Experimentally, Au2MnAl (Fm-3m) has a saturation magnetisation of 0.406 T (0 K). With r2SCAN, we obtain for Au2MnAl (P4/mmm, No. 123) a max. atomic moment of 4.19 μB, a saturation magnetic polarisation J_s of 0.00 T, an absolute spin polarisation at the Fermi level of 0.0 % and an energy change from FM to the most stable non-FM ordering of -12 meV per magnetic atom.

With r2SCAN, we obtain for FeCo2B (Pnma, No. 62) a max. atomic moment of 2.79 μB, a saturation magnetic polarisation J_s of 1.70 T, an absolute spin polarisation at the Fermi level of 55 % and an energy change from FM to the most stable non-FM ordering of 167 meV per magnetic atom.

Calculations on Ag2TcCl6 (P-31m) with r²SCAN+rVV10 yield a max. atomic moment of 2.02 μB, a saturation magnetic polarisation J_s of 0.00 T and an energy change from FM to the most stable non-FM ordering of -2 meV per magnetic atom.

Calculations on Mn3Zn3SiAs2 (Amm2, No. 38) with r2SCAN yield a max. atomic moment of 4.03 μB, a saturation magnetic polarisation J_s of 0.30 T, an absolute spin polarisation at the Fermi level of 32 % and an energy change from FM to the most stable non-FM ordering of -73 meV per magnetic atom.

With r2SCAN, we obtain for USiB (P6_3/mmc, No. 194) a max. atomic moment of 2.08 μB, a saturation magnetic polarisation J_s of 0.00 T, an absolute spin polarisation at the Fermi level of 0.0 % and an energy change from FM to the most stable non-FM ordering of -18 meV per magnetic atom.

With PBEsol, we obtain for Mn2CrGa (Fm-3m) a max. atomic moment of 0.91 μB, a saturation magnetic polarisation J_s of 0.26 T and an absolute spin polarisation at the Fermi level of 77 %.

With r2SCAN, we obtain for Ti4Ta3V (Im-3m, No. 229) a max. atomic moment of 2.02 μB, a saturation magnetic polarisation J_s of 0.00 T, an absolute spin polarisation at the Fermi level of 0.0 % and an energy change from FM to the most stable non-FM ordering of -35 meV per magnetic atom.

Calculations on KNbMnH6 (C2/c, No. 15) with r2SCAN yield a max. atomic moment of 3.55 μB, a saturation magnetic polarisation J_s of 0.00 T and an energy change from FM to the most stable non-FM ordering of -155.7 meV per magnetic atom.